| Compound | Space group | System | Method | Remark | Result | expt. |
|---|---|---|---|---|---|---|
| ordered Sn₀.₅Ge₀.₅O₂ | Cmmm | - | HSE06 | - | calculated smallest direct gap 2.97 eV; calculated band gap with SOC 2.97 eV | - |
| Sc₂SrS₄ | Pnma | antisite Sr on the Sc sublattice (SrSc), Wyckoff site 4c, atomic coordinates 0.06, 0.25, 0.39 | r2SCAN with HSE06 band edges | further charges may be stable | unpaired-electron count n_unp at a net charge of 0 1; unpaired-electron count n_unp at a net charge of -1 0.00 | - |
| Nb₂Sc₄Si₃C₃ | C2/c | - | r2SCAN | - | Fermi-level DOS projected onto Sc 3d orbitals (per eV per Sc atom) 0.49; Fermi-level DOS projected onto Nb 4d orbitals (per eV per Nb atom) 0.81; Fermi-level DOS projected onto Si 3p orbitals (per eV per Si atom) 0.18; Fermi-level DOS projected onto C 2p orbitals (per eV per C atom) 0.11 | - |
| Sn₈Fe₇MnCu₁₆Se₃₂ | I-42m | - | r2SCAN | - | shear modulus 24 GPa; modulus of elasticity 64 GPa | - |
| Ru₂Y₂La | P4/mbm | - | r2SCAN | - | average interband ε₂ between 800 and 2500 nm 44 | - |
| 47.2ZnO-28.7MgO-21.5HfO₂-2.6In₂O₃ glass (mol%) | - | - | r2SCAN with HSE06's shift | a learned potential made the glass | RI at 633 nm 1.940 | - |
| Ba5BiO7 | C2/m | - | r2SCAN+rVV10 | - | density 6.29 g/cm^3; decomposition energy (negative if stable) 45 meV/atom; cohesive energy 5.09 eV atom⁻¹ | - |
| (001)-oriented Sn₂Lu surface | Cmcm | d_slab = 6.4 Å | r2SCAN | - | ⟨dNN⟩ 3.047 Å; extent of the slab's atomic coordinates along the surface normal 4.541 Å; shortest interatomic distance d_min 2.954 Å | - |
| MnTlF₄ | C2/c | - | r2SCAN+U | - | density of states effective mass for electrons 6.4 m_0; effective density of states for electrons at T = 300 K 4e+20 cm^-3; energy of the next same-spin conduction band above the lowest conduction band 0.08 eV; energy of the opposite-spin conduction band minimum above the CBM 1.89 eV; mh* 4.4 m_0; DOS effective mass m*_DOS (holes) 3.5 m_0 | - |
| Fe₂SiO₄ | Pnma | - | r2SCAN+U shifted to the HSE06 gap | - | refractive index along the a axis at 589 nm 1.84; b-axis refractive index at 589 nm 1.87; refractive index along the c axis at 589 nm 1.87 | refractive index 1.86 (fayalite, at 589 nm, single value), refractive index 1.85 (fayalite, approximate mean index) |
| IrLi₅O₆ | C2/m | - | r2SCAN | - | calculated band gap of the insulating spin channel 0.95 eV | - |
| ordered Mg₀.₇₅Zn₀.₂₅O | Pm | - | r2SCAN+D3(BJ)-ATM | - | frequency of the lowest Γ-point optical mode (negative values denote imaginary frequencies) 121.2 cm-1; average ε∞ 3.086; orientationally averaged refractive index in the long-wavelength limit 1.757 | - |